Rh2CuInB [P4/mmm] by r²SCAN → bulk modulus 189 GPa
ScRhGa5 [P4/mmm] by r²SCAN → bulk modulus 104 GPa
BiCuMo2O8 [P1] by r²SCAN → bulk modulus 86 GPa
F6MgNiPd [P42nm] by r2SCAN+U → bulk modulus 109 GPa